First-principles data

Within r²SCAN+rVV10, SbSe$_3$Sn [R3m, No. 160] is found to have a volume of 26.4 Å3/atom.
Within DFT (r2SCAN), LaCeN2 [R-3m] is found to have a volume of 17.3 Å3/atom.
BBi$_3$Ge$_5$O$_{18}$Po [P1, No. 1] was studied in r²SCANh, where its volume equals 14.7 Å3/atom.
Within MS-B86bl, ScY$_2$Zn [P4/mmm, No. 123] is found to have a volume of 26.5 Å3/atom.
Within PBEsol+D3(BJ), calcium indium oxide [P2$_1$/m, No. 11] is found to have a volume of 13.9 Å3/atom.
ClDyO$_3$Ti [C2/m, No. 12] was studied in r²SCAN+rVV10, where its volume equals 14.7 Å3/atom.
AuRhS2 [R-3m] was studied in r²SCAN+D3(BJ)-ATM+SOC, where its volume equals 18.7 Å3/atom.
Al$_2$AuPd$_6$ [C2/m, No. 12] was studied in DFT (r2SCAN), where its volume equals 14.9 Å3/atom.